Computed values

Q: What does r²SCAN give for tetragonal H4 Na2 Pt1 in I4/mmm?
A: The average second-order on-site IFC of Na atoms is 36 N/m, the average second-order on-site IFC of Pt atoms is 370 N/m and the average second-order on-site IFC of H atoms is 96 N/m.

Q: What does r²SCAN give for orthorhombic barium digermanide in Pnma?
A: The average second-order on-site IFC of Ba atoms is 51 N/m and the average second-order on-site IFC of Ge atoms is 107 N/m.

Q: What does r2SCAN+U give for orthorhombic Ag2 F7 Fe1 Zn1 in Imma?
A: The average second-order on-site IFC of Ag atoms is 52 N/m, the average second-order on-site IFC of Zn atoms is 172 N/m, the average second-order on-site IFC of Fe atoms is 336 N/m and the average second-order on-site IFC of F atoms is 103 N/m.

Task: estimate the r²SCAN result for rhombohedral Li3 Sc3 Se8 Zr1 in R-3m.
Answer: average second-order on-site IFC of Li atoms 16 N/m, average second-order on-site IFC of Sc atoms 115 N/m, average second-order on-site IFC of Zr atoms 143 N/m and average second-order on-site IFC of Se atoms 100 N/m